First-principles data

Compound, Symmetry, Functional, Remark, Result
Li2IBr, #129, r2SCAN+D4, -, net moment per formula unit 0.00 μB
Mo2VSe2Te4, #156, vdW-DF2, -, M_tot per f.u. 1.05 μB
Li2CdSiSe4, #31, HSE06+D3, -, net moment 0.00 μB/formula unit
NaAgOs2O6, C2/c, DFT-r2SCAN, -, magnetic moment 0.00 μB/formula unit
Sr2Rh2Fe, #71, DFT-PBEsol, not the ground state, M_tot per f.u. 3.29 μB
VBO4, #82, DFT-r2SCAN, -, net magnetic moment 0.00 μB/formula unit
Mn2NiPt9, #123, DFT-r2SCAN, -, total magnetic moment 11.00 μB per formula unit
SrSn8, #164, r2SCAN+rVV10, -, magnetic moment per formula unit 0.00 μB
Na2Co3Ni9Ge4As3, #174, DFT-PBEsol, -, total spin moment 0.00 μB/formula unit
TiIr2O7, #12, r2SCAN+rVV10, -, total moment μ_tot 0.00 μB per formula unit
SrTa2O4, #59, DFT-r2SCAN, -, total spin moment per formula unit 0.00 μB
Y2InBi3, #164, DFT-r2SCAN, -, total spin moment per formula unit 0.00 μB
MnIrCoPb, #216, DFT-PBEsol, another spin order may be lower, total spin moment 5.05 μB per formula unit
Nb2Os5SnB2, P4/mbm, DFT-PBE, -, total spin moment per formula unit 0.00 μB
KCu3Te2, #12, DFT-r2SCAN, -, magnetic moment per formula unit 0.00 μB
Cr3Co5, #65, DFT-r2SCAN, -, magnetic moment per formula unit 4.60 μB
Rb2U2O7 (rubidium diuranate), #14, DFT-r2SCAN, -, magnetic moment 0.00 μB/formula unit
rock salt manganese(II) oxide, #225, RPBE, not the ground state, net magnetic moment 4.90 μB per formula unit
CsBi2F7, #71, DFT-r2SCAN, -, total spin moment per formula unit 0.00 μB
MnFeAlGaF10, #8, r2SCAN+rVV10, another spin order may be lower, magnetic moment 9.00 μB/formula unit
MgBe7Te8, C2, r2SCAN+rVV10, -, M_tot per f.u. 0.00 μB
hexagonal HoH3O3, -, DFT-HSE06, other calculations of this phase find no net moment, magnetic moment 4.00 μB/formula unit
TaTiCo6, I4mm, GAM, doubtful; another spin order may be lower, total magnetic moment 5.45 μB per formula unit
MnGeP2, I-42d, DFT-HSE06, in its own antiferromagnetic order, net magnetic moment 0.00 μB per formula unit
LiNi3O4, #12, r2SCAN+U, -, net moment 1.00 μB/formula unit
Co2AlB2, Cmmm, DFT-r2SCAN, -, magnetic moment 0.00 μB per formula unit
Co8Ge13Te11, #1, DFT-r2SCAN, -, magnetic moment 0.00 μB/formula unit
TlGeSe3, #14, DFT-r2SCAN, -, magnetic moment per formula unit 0.00 μB
NaMnVF6, P42nm, DFT-PBEsol, other calculations of this phase find no net moment, magnetic moment 7.00 μB/formula unit
CaTa4N3, R-3m, DFT-r2SCAN, -, net magnetic moment 0.00 μB/formula unit
Sr2CoCuN, #123, DFT-r2SCAN, -, total spin moment 0.00 μB/formula unit
Na4CrPtF12, #166, DFT-HSE06, another spin order may be lower, magnetic moment 2.00 μB per formula unit